Q: What does AM05 give for orthorhombic MnPt<sub>5</sub> (Cmmm, no. 65)?
A: The net magnetization is 0.75 μ_B/atom.

Q: What does r2SCAN with HSE06 band edges give for Ni on Be's site in Be2TeSe (I-42d) (in the growth that favours it most)?
A: The energy of formation for net charge +1 with the electron chemical potential at the VBM is 0.69 eV, the energy of formation for net charge 0 with the electron chemical potential at the VBM is 0.88 eV, the energy of formation for net charge -1 with the electron chemical potential at the VBM is 2.61 eV and the energy of formation for net charge -2 with the electron chemical potential at the VBM is 5.73 eV.

Q: What does r2SCAN+rVV10 give for Ta2MoSeS5 (Cm)?
A: The B<sub>0</sub> is 53 GPa.

Task: estimate the r2SCAN+rVV10 result for monoclinic AgCuGa<sub>2</sub>Te<sub>2</sub>Se<sub>2</sub> (C2, no. 5).
Answer: V<sub>zz</sub>(Te) -27.6 ×10²¹ V/m², asymmetry parameter of the electric field gradient at Te 0.88, V<sub>zz</sub>(Se) -18.8 ×10²¹ V/m² and asymmetry parameter of the electric field gradient at Se 0.64

Task: estimate the r2SCAN result for tetragonal Ba<sub>2</sub>Ca<sub>2</sub>OSe<sub>2</sub>F<sub>2</sub> (I4/mmm, no. 139).
Answer: mean atomic volume 22.3 Å3/atom

Task: estimate the r2SCAN+rVV10 result for monoclinic BaAs<sub>2</sub>S<sub>4</sub> (P2<sub>1</sub>/c, no. 14).
Answer: formation energy relative to the convex hull 0.0 meV atom⁻¹, E<sub>coh</sub> 3.85 eV/atom and ρ<sub>calc</sub> 3.97 g/cm^3

Task: estimate the r2SCAN result for monoclinic La<sub>3</sub>Ag<sub>4</sub>In<sub>2</sub> (C2/m, no. 12).
Answer: number of 5s electrons per indium atom in filled states 1.3, centroid of the occupied In 5s PDOS (E<sub>F</sub> = 0) -5.62 eV, number of 5p electrons per indium atom in filled states 2.4 and centroid of the occupied In 5p PDOS (E<sub>F</sub> = 0) -1.74 eV

Q: What does r2SCAN give for hexagonal CaYRh<sub>4</sub>Sn<sub>2</sub> (P-6m2, no. 187)?
A: The bulk resistivity times mean free path along the axis where the product is largest is 38.7 ×10⁻¹⁶ Ω m².